Simulation summary

[r²SCAN with HSE06 band edges] tetragonal GaAlP₂ in I4̄2d, Pᵢ center (remark: further charges may be stable): (+3/+2) thermodynamic transition level above the valence band edge = 0.15 eV, (+3/+2) thermodynamic transition level below the conduction band edge = 2.13 eV, (+2/+1) thermodynamic transition level above the valence band edge = 0.20 eV, (+2/+1) thermodynamic transition level below the conduction band edge = 2.08 eV, (+1/0) thermodynamic transition level above the valence band edge = 0.83 eV, (+1/0) thermodynamic transition level below the conduction band edge = 1.46 eV
[HSE06] hexagonal Ba₄Nb₂O₉ in P6₃/m, Va_O center, Wyck. 12i, x/a = 0.11, y/b = 0.36, z/c = 0.61: (+2/+1) thermodynamic transition level above the valence band edge = 3.59 eV, (+2/+1) thermodynamic transition level below the conduction band edge = 1.57 eV, (+1/0) thermodynamic transition level above the valence band edge = 3.62 eV, (+1/0) thermodynamic transition level below the conduction band edge = 1.54 eV, (0/-1) thermodynamic transition level above the valence band edge = 4.52 eV, (0/-1) thermodynamic transition level below the conduction band edge = 0.63 eV
[r²SCAN with HSE06 band edges] ZB gallium arsenide, Zn_Ga center: (0/-1) thermodynamic transition level above the valence band edge = 0.03 eV, (0/-1) thermodynamic transition level below the conduction band edge = 1.32 eV; vs observed: GaAs (F-43m): defect level above the valence band 0.031 eV (for Zn, shallow acceptor); GaAs (zincblende, F-43m): defect level above the valence band 0.031 eV (for Zn, acceptor)
[r2SCAN] amorphous HfAl2O5, Lu on Hf's site, mean over sites (remark: the same calculation in HSE06 failed its lab check; a learned potential made the glass): (0/-1) thermodynamic transition level above the valence band edge = 0.28 eV
[PBE0] alpha-quartz silica in P3₂21, B_Si–Zr_Si pair: (0/-1) thermodynamic transition level above the valence band edge = 2.46 eV
[HSE06] amorphous InGaZnO (atomic ratio In:Ga:Zn:O = 14.3:14.3:14.3:57.1), Fe_In center, ⟨…⟩ over sites (remark: this method failed its lab check; a learned potential made the glass): (+1/0) thermodynamic transition level above the valence band edge = 0.73 eV, (+1/0) thermodynamic transition level below the conduction band edge = 1.96 eV
[HSE06] orthorhombic Ba₃ThSe₅S₂ in Imm2, As_S center: (+1/0) thermodynamic transition level above the valence band edge = 1.05 eV, (+1/0) thermodynamic transition level below the conduction band edge = 1.43 eV, (0/-1) thermodynamic transition level above the valence band edge = 1.22 eV, (0/-1) thermodynamic transition level below the conduction band edge = 1.26 eV
[HSE06] orthorhombic Mg₂VN₃ in Cmc2₁, vanadium-on-Mg antisite: (0/-1) thermodynamic transition level above the valence band edge = 2.78 eV, (0/-1) thermodynamic transition level below the conduction band edge = 0.28 eV